Simulation summary

With r²SCAN, we obtain for LiNb6In2B3Bi2 in P-3m1 a total magnetic moment of 0.00 μB/formula unit.
With r²SCAN, we obtain for LaBiO₂Cl₂ in Pmma a total magnetic moment of 0.00 μB/formula unit.